At the DFT-r2SCAN level, BaZn2Sn2 (space group I4/mmm) shows a cell volume of 260.3 Å³, a number of atoms in the cell of 10 and a volume per atom of 26.03 Å³. At the rev-vdW-DF2 level, hexagonal WCrP2Cl2 (space group P-6m2, No. 187) shows a unit-cell volume of 97.64 Å³, a number of atoms in the cell of 6 and a volume per atom of 16.27 Å³. At the DFT-PBEsol level, orthorhombic titanium niobium hafnium silicide Ti2NbHfSi4 (space group Pmmm, No. 47) shows a volume of the unit cell (Z = 1) of 121.6 Å³. At the DFT-PBEsol level, zinc-blende indium nitride shows a cell volume of 124.2 Å³ and a number of atoms in the cell of 8. According to SevenNet-l3i5 (machine-learned potential), orthorhombic SrCaIrPtSn4 (space group Amm2, No. 38) has a cell volume of 389.1 Å³ and a number of atoms in the cell of 16. At the r2SCAN+rVV10 level, Co3Ni2Rh (space group Amm2) shows a unit-cell volume of 134.0 Å³ and a number of atoms in the cell of 12. At the LC-ωPBE level, tetragonal Sn5SSe4 (space group I4/mmm, No. 139) shows a volume of the conventional unit cell (20 atoms) of 544.1 Å³ and a volume per atom of 27.20 Å³. At the r2SCAN+rVV10 level, orthorhombic RbAg2AsSe4 (space group I222, No. 23) shows a unit cell volume (Z = 2) of 437.8 Å³ and a volume per atom of 27.36 Å³. According to DFT-r2SCAN, monoclinic V2WCN2 (space group Pm, No. 6) has a volume of the unit cell of 59.96 Å³ and a number of formula units Z of 1. According to DFT-PBEsol, rocksaline MgMoN2 has a volume of the conventional unit cell (8 atoms) of 76.38 Å³ and a volume per atom of 9.548 Å³. According to r2SCAN+rVV10, triclinic indium tin oxide In2SnO5 (space group P1, No. 1) has a unit cell volume (Z = 3) of 296.2 Å³ and a volume per atom of 12.34 Å³. At the PET-MAD-S 1.6 (machine-learned potential) level, orthorhombic lanthanum palladium silicide La2PdSi3 (space group Pmm2, No. 25) shows a conventional cell volume of 132.3 Å³ and a number of atoms in the cell of 6.